hexagonal Y$_{2}$AlP$_{3}$ in P-6m2, no. 187 by DFT-PBEsol → cell volume V (Z = 1) 122.6 Å³
SnNbSi6C4Ge4 in Amm2 by DFT-r2SCAN → volume of the conventional unit cell 509.5 Å³, number of formula units Z 2
hexagonal LaAg$_{3}$Al$_{2}$ in P6/mmm, no. 191 by DFT-HSE06 → cell volume V 123.2 Å³, number of formula units Z 1
SmFe4Al8 in I4/mmm by DFT-r2SCAN → volume of the conventional unit cell 384.0 Å³, number of formula units Z 2
orthorhombic V$_{2}$WSi$_{6}$ in C222, no. 21 by DFT-HSE06 → cell volume V (18 atoms) 228.9 Å³
SnSi5 in Imm2 by DFT-r2SCAN → volume of the unit cell 266.9 Å³, number of formula units Z 2
tetragonal WRuCu in I4mm, no. 107 by DFT-r2SCAN → cell volume V 82.59 Å³, number of atoms in the cell 6
cubic CaMnO$_{3}$ in Pm-3m, no. 221 by r2SCAN+rVV10 (remark: not the ground state) → cell volume 51.52 Å³, number of formula units Z 1, volume per atom 10.30 Å³
Li2InAlTe4 in I-4 by DFT-r2SCAN → unit cell volume 507.7 Å³, number of formula units Z 2, volume per atom 31.73 Å³
monoclinic Ga$_{3}$PAsSb in Cm, no. 8 by MS2 → cell volume V 281.5 Å³, number of formula units Z 2
monoclinic Ru$_{3}$RhAl$_{8}$ in C2/m, no. 12 by DFT-r2SCAN → conventional cell volume 330.3 Å³, number of atoms in the cell 24
orthorhombic Au$_{8}$Ga$_{3}$ in Cmmm, no. 65 by DFT-r2SCAN → cell volume V 423.3 Å³, number of atoms in the cell 22, volume per atom 19.24 Å³
orthorhombic RbLiN$_{2}$ in Pmmm, no. 47 by DFT-r2SCAN → conventional cell volume 80.60 Å³, number of formula units Z 1
Li3In2 in R-3m by PET-OMat-S (machine-learned potential) → cell volume (hexagonal axes, Z = 3) 285.5 Å³
rock-salt SrSe in Fm-3m, no. 225 by DFT-r2SCAN → unit cell volume 247.4 Å³, number of atoms in the cell 8
hexagonal RuPt in P-6m2, no. 187 by DFT-r2SCAN → unit-cell volume (2 atoms) 28.95 Å³, volume per atom 14.48 Å³
tetragonal Y$_{4}$BiSe$_{4}$ in I4/m, no. 87 by DFT-r2SCAN → cell volume 508.0 Å³, number of formula units Z 2, volume per atom 28.22 Å³
K5AuAs2 in R-3m by DFT-HSE06 → unit cell volume (hexagonal axes, Z = 3) 778.4 Å³
SrHfO3 in Cmcm by DFT-PBEsol → unit-cell volume (40 atoms) 537.8 Å³
tetragonal TiNbGa$_{2}$As$_{2}$ in P4mm, no. 99 by DFT-r2SCAN → unit cell volume (6 atoms) 101.6 Å³
tetragonal HfTi$_{5}$W$_{2}$Zn$_{4}$ in I4/mmm, no. 139 by r2SCAN+D3(BJ) → cell volume V 377.4 Å³, number of formula units Z 2
monoclinic Cd$_{3}$Sn$_{2}$Se$_{3}$TeS in Cm, no. 8 by DFT-HSE06 → cell volume (Z = 2) 615.8 Å³
trigonal InGaBP$_{3}$ in P3m1, no. 156 by DFT-PBEsol → unit cell volume 112.6 Å³, number of formula units Z 1
hexagonal Tl in P6$_{3}$/mmc, no. 194 by DFT-r2SCAN → conventional cell volume 60.49 Å³, number of atoms in the cell 2, volume per atom 30.25 Å³
SnTiSe4 in P-42c by revTPSS → unit-cell volume (12 atoms) 351.3 Å³
Ag7Al in Immm by MACE-MPA-0 (machine-learned potential) → unit cell volume 282.9 Å³, number of formula units Z 2
triclinic Fe$_{19}$Si$_{12}$O$_{48}$ in P-1, no. 2 by DFT-r2SCAN → volume of the unit cell 858.7 Å³, number of formula units Z 1
hcp Zn by r2SCAN+rVV10 → unit cell volume 28.41 Å³, number of atoms in the cell 2
tetragonal W$_{3}$Mo$_{5}$ in P-4m2, no. 115 by EAM (force field) → volume of the unit cell 126.5 Å³, number of atoms in the cell 8
orthorhombic RuIrO$_{4}$ in Cmmm, no. 65 by DFT-r2SCAN → unit cell volume (Z = 2) 126.0 Å³
monoclinic Sr$_{4}$CuCoN$_{4}$ in C2/m, no. 12 by DFT-r2SCAN → cell volume V (20 atoms) 364.9 Å³
trigonal SrV$_{2}$PdO$_{8}$ in P-3, no. 147 by DFT-PBEsol → unit cell volume 159.5 Å³, number of atoms in the cell 12